{"formula": "beta-MoSi2", "sg": "P6_222", "case": "Si-site Al", "xc": "r2SCAN with HSE06 band edges", "remark": "Its formation energy is below zero at every Fermi level, so either the crystal takes up this defect in bulk, or a competing phase that would limit it isn't listed", "acceptor ionization energy (0/1−) [eV]": 0.00, "transition level ε(0/1−) measured down from the CBM [eV]": 0.54}